First-principles data

r²SCAN run on RhMoTi2 in Fm-3m finished: cell volume V = 240.9 Å³, number of formula units Z = 4
HISS+SOC run on Al2Cd3ZnBa2Si2 in C2 finished: unit cell volume (20 atoms) = 475.0 Å³
r2SCAN+SOC run on Ca2BaSe2S in Imm2 finished: unit cell volume = 345.1 Å³, number of formula units Z = 2
vdW-DF3-opt1 run on Cs2As3 in Fmmm finished: volume of the unit cell = 1520 Å³, number of formula units Z = 8
PET-OMat-S (machine-learned potential) run on Ga2Co2Ca in I4/mmm finished: conventional cell volume = 168.7 Å³, number of atoms in the cell = 10
PBEsol run on CuThAgS3 in Cmcm finished: unit cell volume (24 atoms) = 485.5 Å³
LDA run on Co6ZrGe6 in P6/mmm finished: unit-cell volume = 161.4 Å³, number of atoms in the cell = 13
PET-MAD-S 1.6+D3(BJ) (machine-learned potential) run on Y2MgSe4 in Ama2 finished: unit cell volume (Z = 4) = 892.6 Å³, volume per atom = 31.88 Å³